Li₃SbS₄ (I4̄2m, tetragonal)
functional: r²SCAN+D3(BJ)-ATM
cell volume V (Z = 2): 340.9 Å³
volume per atom: 21.30 Å³

LaRhSi₂ (Cmcm, orthorhombic)
functional: PET-OMat-S (machine-learned potential)
cell volume V (16 atoms): 311.0 Å³
volume per atom: 19.44 Å³

L12 VPd₃
functional: MEAM (force field)
remark: not the ground state
cell volume V (Z = 1): 57.93 Å³
volume per atom: 14.48 Å³

HfSi (Cmmm, orthorhombic)
functional: DFT (PBEsol)
cell volume V (4 atoms): 68.34 Å³

TiH (Fm3̄m, cubic)
functional: r2SCAN meta-GGA
cell volume V: 72.72 Å³
number of formula units Z: 4

MnCo2Tl3 (P4/mmm)
functional: HISS
remark: doubtful
cell volume V (Z = 1): 124.4 Å³
volume per atom: 20.73 Å³

NiMnF₈ (C2/m, monoclinic)
functional: r²SCAN+U
cell volume V (20 atoms): 235.8 Å³

InGaPAs (Pm)
functional: DFT (PBEsol)
cell volume V: 287.5 Å³
number of formula units Z: 3

CsCl-type ZnY
functional: r2SCAN meta-GGA
cell volume V: 45.32 Å³
number of atoms in the cell: 2

Ba₂MnTcO₆ (Fm3̄m, cubic)
functional: r²SCAN+U
cell volume V (40 atoms): 543.2 Å³

Rb₃PbSc₂O₄ (P1, triclinic)
functional: r²SCAN+rVV10
cell volume V (Z = 4): 1029 Å³
volume per atom: 25.72 Å³

GaVO₄ (Cmcm, orthorhombic)
functional: HSE06 hybrid DFT
cell volume V (Z = 4): 277.9 Å³

KCa₄Hg₂TlC₁₆ (C2/m, monoclinic)
functional: r²SCAN+rVV10
cell volume V: 744.0 Å³
number of formula units Z: 2

LiReOs4Ir2 (P-6m2)
functional: r2SCAN meta-GGA
cell volume V (8 atoms): 112.6 Å³

SiSH₂ (Cm, monoclinic)
functional: DFT-LDA
cell volume V (8 atoms): 124.5 Å³

In₂NiSn (Fm3̄m, cubic)
functional: r2SCAN meta-GGA
cell volume V: 340.8 Å³
number of atoms in the cell: 16